Simulation summary

r2SCAN+rVV10 predicts that NaBa₃SbS₆ (R3̄c) has a volume of the unit cell (hexagonal axes) of 1761 Å³, a number of formula units Z of 6 and a volume per atom of 26.68 Å³.

PET-OMat-S (machine-learned potential) gives Al₄As₃N (Pm3̄m) a volume of the unit cell (8 atoms) of 131.4 Å³.

r2SCAN+U predicts that MnP₄O₁₁ (P2₁/c) has a volume of the unit cell of 887.7 Å³ and a number of atoms in the cell of 64.

MACE-MPA-0+D3(BJ) (machine-learned potential) predicts that NaCoO₂ (P4/nmm) (remark: not the ground state) has a volume of the unit cell (8 atoms) of 98.07 Å³.

r2SCAN meta-GGA gives Mg3MnNi8 (R3m) a cell volume V (hexagonal axes) of 454.3 Å³ and a number of atoms in the cell of 36.

r2SCAN meta-GGA gives BaCa3Se4 (P63/mmc) a cell volume of 454.9 Å³ and a number of atoms in the cell of 16.

HSE03 gives MgNbCo₂ (Fm3̄m) (remark: doubtful) a unit-cell volume of 238.3 Å³ and a number of formula units Z of 4.

DFT (PBEsol) predicts that ordered In₀.₇₅Al₀.₂₅N (Pm) has a unit cell volume of 112.7 Å³, a number of atoms in the cell of 8 and a volume per atom of 14.09 Å³.

r2SCAN+rVV10 gives Ce₆US₁₂ (R3̄) a unit cell volume (hexagonal axes) of 1492 Å³ and a number of atoms in the cell of 57.

r2SCAN meta-GGA predicts that CsPt₂Sn (Pmmn) has a cell volume V (Z = 2) of 240.2 Å³.

SevenNet-l3i5 (machine-learned potential) predicts that HfTiN (C2/m) has a unit cell volume (12 atoms) of 170.2 Å³.

r2SCAN+rVV10 gives CdSc₃O (Pm3̄m) a cell volume (Z = 1) of 86.45 Å³.

PET-OMAD-S (machine-learned potential) gives TaVO₅ (Pmn2₁) a unit cell volume (14 atoms) of 180.2 Å³ and a volume per atom of 12.87 Å³.

DFT (PBE) gives Cs3Rb2Br2I3 (I4/mmm) a unit cell volume of 1006 Å³, a number of formula units Z of 2 and a volume per atom of 50.32 Å³.

DFT (PBEsol) gives PdCd₃ (Pm3̄m) a unit cell volume (4 atoms) of 72.06 Å³ and a volume per atom of 18.02 Å³.

MACE-MPA-0 (machine-learned potential) gives SrAgAsO4 (Cmcm) a cell volume (28 atoms) of 444.9 Å³ and a volume per atom of 15.89 Å³.

MACE-MPA-0 (machine-learned potential) predicts that Zr₃NiLiCuAl₃ (P6̄2c) has a conventional cell volume (18 atoms) of 297.7 Å³ and a volume per atom of 16.54 Å³.

r2SCAN meta-GGA gives RhVO₄ (Cmcm) a volume of the conventional unit cell (24 atoms) of 288.2 Å³.

HSE06 hybrid DFT gives NaBe4P3 (R-3m) a volume of the unit cell (hexagonal axes, Z = 3) of 343.9 Å³.

PET-OMAD-S (machine-learned potential) predicts that In₂Ga₂AsSb₃ (Pmm2) has a unit cell volume (8 atoms) of 239.3 Å³ and a volume per atom of 29.91 Å³.

PBE+D3(BJ) gives SnSSe (P3̄m1) a unit cell volume (6 atoms) of 144.1 Å³ and a volume per atom of 24.02 Å³.

r2SCAN meta-GGA predicts that MgZr3Cu4 (I4/mmm) has a cell volume of 267.2 Å³ and a number of atoms in the cell of 16.

r2SCAN meta-GGA predicts that Ga2HfMoO8 (Cm) has a volume of the conventional unit cell (24 atoms) of 303.0 Å³.

r2SCAN+D3(BJ)-ATM predicts that BiSbAlS₄Br (Cm) has a unit cell volume of 378.8 Å³, a number of atoms in the cell of 16 and a volume per atom of 23.68 Å³.

r2SCAN meta-GGA gives TaTi₂W₃ (P4/mmm) a cell volume V of 97.20 Å³, a number of formula units Z of 1 and a volume per atom of 16.20 Å³.

PET-MAD-S 1.6 (machine-learned potential) predicts that NbIrP (P6̄2m) has a unit cell volume (Z = 3) of 131.2 Å³.

DFT-LDA gives LiCaN (Pnma) a volume of the conventional unit cell of 161.6 Å³, a number of atoms in the cell of 12 and a volume per atom of 13.47 Å³.

rVV10 predicts that USnS (P4/nmm) has a unit-cell volume of 142.0 Å³, a number of atoms in the cell of 6 and a volume per atom of 23.67 Å³.

SevenNet-l3i5 (machine-learned potential) gives lead-tin yellow type I (Pb₂SnO₄) (P4₂/mbc) a cell volume of 512.8 Å³ and a number of atoms in the cell of 28.

r2SCAN meta-GGA gives NaMgIrH₆ (P4̄3m) a unit cell volume (36 atoms) of 325.1 Å³ and a volume per atom of 9.030 Å³.

r2SCAN meta-GGA predicts that Mg₁₅Te₄Se₁₁ (P3̄m1) has a unit-cell volume of 659.7 Å³, a number of atoms in the cell of 30 and a volume per atom of 21.99 Å³.

DFT (PBE) gives ferroelectric LiTaO₃ (R3c) a unit cell volume (hexagonal axes) of 324.7 Å³, a number of formula units Z of 6 and a volume per atom of 10.82 Å³.